First-principles data

## monoclinic SrCa$_{6}$Mg$_{2}$ in C2/m, #12
r²SCAN results
elastic constant C$_{46}$: -1.5 GPa

## ZnSnF4 in P-1
r²SCAN results
elastic constant C$_{24}$: 8.1 GPa
elastic constant C$_{25}$: 7.1 GPa
elastic constant C$_{26}$: 5.5 GPa
elastic constant C$_{34}$: 1.9 GPa
elastic constant C$_{35}$: 14.6 GPa
elastic constant C$_{36}$: 1.6 GPa

## monoclinic Y$_{5}$Te$_{6}$ in C2/m, #12
r2SCAN+rVV10 results
elastic constant C$_{46}$: 18.1 GPa

## monoclinic Zr$_{2}$TiNi$_{3}$PdAs$_{4}$ in Pm, #6
r²SCAN results
elastic constant C$_{11}$: 194 GPa
elastic constant C$_{12}$: 104 GPa
elastic constant C$_{13}$: 98.5 GPa
elastic constant C$_{22}$: 216 GPa
elastic constant C$_{23}$: 106 GPa
elastic constant C$_{33}$: 245 GPa

## tetragonal Sc$_{4}$Mg$_{3}$Au in P4/mmm, #123
r²SCAN results
elastic constant C$_{11}$: 92.9 GPa
elastic constant C$_{12}$: 52.2 GPa
elastic constant C$_{13}$: 50.8 GPa
elastic constant C$_{33}$: 69.4 GPa
elastic constant C$_{44}$: 54.5 GPa
elastic constant C$_{66}$: 56.4 GPa

## orthorhombic RbFe$_{2}$Te$_{3}$ in Cmcm, #63
r2SCAN+rVV10 results
elastic constant C$_{44}$: 5.5 GPa
elastic constant C$_{55}$: 16.7 GPa
elastic constant C$_{66}$: 12.8 GPa

## rhombohedral Y$_{2}$AgF$_{7}$ in R$\bar{3}$m, #166
r²SCAN results
elastic constant C$_{11}$: 146 GPa
elastic constant C$_{12}$: 57.2 GPa
elastic constant C$_{13}$: 44.0 GPa
elastic constant C$_{33}$: 124 GPa
elastic constant C$_{44}$: 17.9 GPa
elastic constant C$_{14}$: 7.2 GPa

## orthorhombic CaLaFe$_{2}$O$_{6}$ in Pmn2$_{1}$, #31
r2SCAN+U results
elastic constant C$_{11}$: 275 GPa
elastic constant C$_{12}$: 120 GPa
elastic constant C$_{13}$: 136 GPa
elastic constant C$_{22}$: 259 GPa
elastic constant C$_{23}$: 124 GPa
elastic constant C$_{33}$: 293 GPa

## tetragonal La$_{5}$InSe$_{4}$ in I4/m, #87
r2SCAN+rVV10 results
elastic constant C$_{11}$: 144 GPa
elastic constant C$_{12}$: 35.8 GPa
elastic constant C$_{13}$: 18.2 GPa
elastic constant C$_{33}$: 161 GPa
elastic constant C$_{44}$: 19.9 GPa
elastic constant C$_{66}$: 38.7 GPa

## tetragonal SrPd$_{4}$SnP$_{2}$ in P4/mmm, #123
r²SCAN results
elastic constant C$_{11}$: 173 GPa
elastic constant C$_{12}$: 76.9 GPa
elastic constant C$_{13}$: 98.3 GPa
elastic constant C$_{33}$: 166 GPa
elastic constant C$_{44}$: 52.1 GPa
elastic constant C$_{66}$: 13.3 GPa

## MnGe2O6 in C2/c
r2SCAN+U results
elastic constant C$_{44}$: 56.1 GPa
elastic constant C$_{55}$: 74.1 GPa
elastic constant C$_{66}$: 78.0 GPa
elastic constant C$_{15}$: 7.1 GPa
elastic constant C$_{25}$: -17.1 GPa
elastic constant C$_{35}$: 3.9 GPa

## triclinic C$_{14}$H$_{18}$CdO$_{12}$S$_{2}$ in P$\bar{1}$, #2
r2SCAN+rVV10 results
elastic constant C$_{11}$: 54.2 GPa
elastic constant C$_{12}$: 15.5 GPa
elastic constant C$_{13}$: 27.0 GPa
elastic constant C$_{22}$: 25.4 GPa
elastic constant C$_{23}$: 16.6 GPa
elastic constant C$_{33}$: 90.0 GPa